First-principles data

According to r²SCAN+U, orthorhombic GeVF4 (Pmn2_1, No. 31) has a spontaneous electric polarisation (Ps) of 14.9 μC/cm², a ferroelectric switching barrier (upper bound) of 50.8 meV per atom, an upper limit on the depth of the polar energy well of 0.4 meV per atom, an upper limit of the intrinsic coercive field of 61.1 MV/cm and a nonpolar reference energy per atom above the polar state of 50.8 meV per atom. According to r2SCAN meta-GGA, rhombohedral Li2ZrTeO6 (R3, No. 146) has a spontaneous electric polarisation (Ps) of 32.1 μC/cm², a ferroelectric switching barrier (upper bound) of 5.2 meV per atom, an upper limit on the depth of the polar energy well of 2.5 meV per atom, an upper limit of the intrinsic coercive field of 8.5 MV/cm and a nonpolar reference energy per atom above the polar state of 2.5 meV per atom. At the r²SCAN+rVV10 level, hexagonal CrMoSe2S2 (P-6m2, No. 187) shows a spontaneous electric polarisation (Ps) of 0.0 μC/cm². At the r²SCAN, at 0 K, by one route level, rhombohedral lithium metaantimonate (R3c, No. 161) shows a spontaneous electric polarisation (Ps) of 33.3 μC/cm². According to r2SCAN meta-GGA, ScAs3O9 (Cc) has a spontaneous electric polarisation (Ps) of 1.7 μC/cm², a ferroelectric switching barrier (upper bound) of 20.0 meV per atom, an upper limit on the depth of the polar energy well of 20.0 meV per atom, an upper limit of the intrinsic coercive field of 194 MV/cm and a nonpolar reference energy per atom above the polar state of 20.0 meV per atom.